With hybrid DFT (HSE06), we obtain for rhombohedral BiFeO3 a net magnetic moment of 0.00 μB per formula unit.
With DFT (PBE), we obtain for CrSbTe (P213) a magnetic moment per formula unit of 3.0 μB.
With r2SCAN+rVV10, we obtain for hexagonal LiSrPO4 a magnetic moment of 0.00 μB per formula unit.
Calculations on Li2FeSe3 (Cm) with DFT (PBEsol) yield a net magnetisation per formula unit of 0.03 μB.
Calculations on BiMg2O2(PO4) (Cmcm) with r2SCAN+rVV10 yield a net magnetisation per formula unit of 0.00 μB.
Calculations on HgBiAs (P3m1) with r2SCAN+rVV10 yield a net magnetisation per formula unit of 0.00 μB.
With DFT (PBEsol), we obtain for NdCu2BiO2Se2 (P4mm) (remark: another spin order may be lower) a total magnetic moment of 3.00 μB per formula unit.
Calculations on Li2PbMgO4 (I-4m2) with DFT (r2SCAN) yield a M_tot of 0.00 μB per formula unit.
With r2SCAN+U+rVV10, we obtain for CuTeCl5 (P-1) a total magnetic moment of 0.00 μB/formula unit.
Calculations on YIrTe (F-43m) with DFT (r2SCAN) yield a magnetic moment of 0.00 μB per formula unit.
Calculations on Sc2GaTiO6 (P-31c) with r2SCAN+U yield a net magnetic moment of 0.00 μB per formula unit.
With DFT (r2SCAN), we obtain for CuSc4Nb5O20 (P2/c) a net moment of 0.00 μB/formula unit.
With DFT (r2SCAN), we obtain for Cu2O (Fd-3m) a total magnetic moment of 0.00 μB per formula unit.
Calculations on W3FeB8 (P3m1) with DFT (PBE) (remark: another spin order may be lower) yield a net magnetic moment of 1.35 μB per formula unit.
Calculations on YBrCl4 (P21/m) with r2SCAN+rVV10 yield a total magnetic moment per formula unit of 0.00 μB.
With r2SCAN+U+rVV10, we obtain for Na2CaMnCl6 (R3) a magnetic moment of 5.0 μB/formula unit.